Calculated properties

At the r²SCAN, from the Fermi surface level, Ti₄ZnIn₃ (P4/mmm, no. 123) shows a mean plasma frequency of 3.48 eV. According to r²SCAN, from the Fermi surface, Ag₂Au₄Bi (Cmcm, no. 63) has a mean plasma frequency of 5.91 eV.